DFT results

Formula & Symmetry & Method & Cell volume V [Å³] & Number of formula units Z \\
\hline
SnGe & #44 & DFT-r2SCAN & 460.7 & 8 \\